r2SCAN meta-GGA run on Ba2Sr13 [P-1] finished: stiffness coefficient c44 = 11.6 GPa, stiffness coefficient c55 = 9.2 GPa, stiffness coefficient c66 = 8.7 GPa, stiffness coefficient c14 = 1.3 GPa, stiffness coefficient c15 = 3.3 GPa, stiffness coefficient c16 = -4.6 GPa
r2SCAN meta-GGA run on monoclinic C3K4O11U [C2/c, no. 15] finished: energy above hull (E_hull) = 0.0 meV/atom, cohesive energy Ec = 5.53 eV per atom, ρ = 3.51 g/cc, ΔHf (incl. SOC) = -2.220 eV per atom; vs lab value: density = 3.531 g/cm³ (agricolaite, calculated from X-ray cell, X-ray density)
r²SCAN with HSE06 band edges run on Cu2GeS3 [Imm2], Sb on Ge's site, in the growth that favours it most finished: formation energy (charge -1, Fermi level at VBM) = 1.76 eV
r2SCAN meta-GGA run on KSr2BiF8 [I4/mmm] finished: m*_DOS (electrons) = 5.9 m_e, CB effective density of states at 300 K = 3.6e+20 cm^-3, energy of the next conduction band above the lowest one = 0.44 eV, mh* = 5.2 m_e, m*_DOS,h = 8.0 m_e, Nv at 300 K = 5.6e+20 cm^-3
r²SCAN+U+rVV10 run on monoclinic AgCl6Tl2V [C2/m, no. 12] finished: separation of the two highest valence bands in the VBM spin channel = 0.00 eV
r2SCAN meta-GGA run on Li2Ti3O6 [Fddd] finished: ρ = 4.05 g/cc, energy above the lowest-energy combination of other phases = 26 meV/atom, cohesive energy Ec = 6.11 eV per atom, DOS at EF = 0.29 per eV per atom
r2SCAN meta-GGA run on tetragonal S2Sr [I4/mcm, no. 140] finished: modulus of rigidity = 31.3 GPa, modulus of elasticity in tension = 78.4 GPa, Poisson ratio = 0.25, ρ = 3.49 g/cc, K = 52.5 GPa, universal anisotropy factor AU = 0.91
r²SCAN+rVV10 run on monoclinic Cu3I2O6Se2 [C2/m, no. 12] finished: 1L electron affinity = 5.64 eV, monolayer thickness t (top to bottom atomic plane) = 6.37 Å, interlayer d-spacing of the bulk = 8.65 Å, shortest distance between atoms in adjacent layers = 3.99 Å
HSE06 hybrid DFT run on glassy O71.43Nb28.57, F-on-O substitution, arithmetic mean over sites (remark: this method missed its lab check; a learned potential made the glass) finished: E_vert(0→+1) referenced to the valence band maximum = 2.95 eV, unrelaxed charge transition level, energy below E_CBM, 0 → +1 in the 0 geometry = 1.38 eV
r2SCAN meta-GGA run on monoclinic Cu3HfSi2 [C2/m, no. 12] finished: interband part of Im ε(ω) at a photon energy of 3 eV = 16, interband part of Im ε(ω) at a photon energy of 5 eV = 9.5
r²SCAN with spin–orbit coupling run on hexagonal CuPbPr [P63/mmc, no. 194] (remark: The undoped crystal's own electrons and holes change the coefficient by 10 μV/K or more up to 10²¹ per cm³ at 300 K, up to 10²¹ at 600 K and up to 10²¹ at 900 K, and the second set's often at heavier doping and lower temperature too. Those values, of which some even have their sign reversed, hang on the overlap, and on giving electrons and holes the same relaxation time. r2SCAN can close a real gap. In the DFT code and without spin-orbit coupling, HSE06 gives these bands no gap) finished: undoped a-axis Seebeck coefficient at 300 K = -9 uV/K, undoped a-axis Seebeck coefficient at 600 K = -19 uV/K, undoped a-axis Seebeck coefficient at 900 K = -24 uV/K, Seebeck coefficient Sc of the undoped material at 300 K = 5 uV/K, Seebeck coefficient Sc of the undoped material at 600 K = -1 uV/K, Seebeck coefficient Sc of the undoped material at 900 K = -14 uV/K
r²SCAN with HSE06 band edges run on tetragonal Be2N2Sr [I4/mcm, no. 140], Li-on-Sr substitution (remark: further charges may be stable) finished: number of unpaired spins in charge state 0 = 1, number of unpaired spins in charge state -1 = 0.00
r²SCAN shifted to the HSE06 gap run on orthorhombic HNaO [Pbcm, no. 57] finished: direct absorption edge (α = 1 μm⁻¹) = 5.44 eV, calculated absorption threshold measured from the band-gap energy = 0.06 eV, direct absorption edge (α = 10 μm⁻¹) = 6.54 eV, absorption coefficient at 589 nm from direct transitions = 0.00 per μm, η_max of an ideal 0.5 μm thick solar cell (direct transitions only) = 0.0 %
DFT (PBEsol) run on orthorhombic Al3In5 [Amm2, no. 38] finished: near-Fermi-level density of states (DOS, window half-width ≈ 0.4 eV) = 0.463 states/eV per atom, highest zone-center phonon frequency of the computed cell = 169.3 cm^-1
r2SCAN meta-GGA run on monoclinic CuNb2Se12Tl3 [P21/c, no. 14] finished: lattice parameter a = 9.748 Å, cell length b = 13.576 Å, length of lattice vector c = 17.118 Å, crystallographic angle β = 118.14 deg
DFT-LDA run on Ca3ZrSi2O9 [P21/c] (remark: of the electrons alone, at long wavelengths) finished: refractive index n = 1.84, birefringence = 0.0259; vs lab value: refractive index = 1.658 (baghdadite, at 589 nm, middle principal value)
HSE06 hybrid DFT run on C20H20Br4O8 [P-1] finished: calculated Eg (direct) = 2.25 eV, calculated band gap with SOC = 2.25 eV
r2SCAN meta-GGA run on cubic B6Fe21Mo2 [Fm-3m, no. 225] finished: Mo 4d projected DOS at the Fermi level (states/eV per Mo atom) = 0.54, Fe 3d projected DOS at the Fermi level (states/eV per Fe atom) = 0.42, B 2p projected DOS at the Fermi level (states/eV per B atom) = 0.15
DFT (PBEsol) run on monoclinic AuCdS2Tl [P2/c, no. 13], keeping the TlAgCdS2 lattice finished: hole conductivity effective mass (directional harmonic mean) = 0.856 m_e, isotropic shear modulus μ (Hill approximation) = 6.73 GPa, Young's modulus E in the Hill approximation = 18.70 GPa, VRH Poisson's ratio = 0.389, polycrystalline longitudinal elastic wave velocity vl = 2.188 km s⁻¹
r2SCAN meta-GGA run on orthorhombic Pd5Pt [Cmmm, no. 65] finished: ρ = 13.46 g/cc, mean NN distance = 2.754 Å, lattice parameter a = 3.922 Å, cell length b = 11.69 Å, length of lattice vector c = 3.915 Å, ⟨d⟩ from the Pd site to its 12 NNs = 2.766 Å
r²SCAN+rVV10 run on triclinic C10H10BCl3CuF4N2S2 [P-1, no. 2] finished: volume per atom = 12.0 A^3/atom
HSE06 hybrid DFT run on monoclinic Br6K2V [C2/m, no. 12] finished: calculated Eg (direct) = 1.67 eV
r2SCAN meta-GGA run on trigonal AlBaNpO6 [P312, no. 149] finished: electron band mass = 23.00 m_e
r2SCAN meta-GGA run on orthorhombic Ni2RhTe4 [Imma, no. 74] finished: bare conduction-electron plasma energy Ep = 3.12 eV, lowest unscreened intraband plasma energy over electric-field directions = 2.98 eV, energy of the lowest plasmon mode = 18.15 eV, localized surface plasmon resonance quality factor −ε1/ε2 at 633 nm = 0.04, solar absorptance αs (opaque) = 44 %, fraction of daylight transmitted by a 10-nm-thick film = 28 %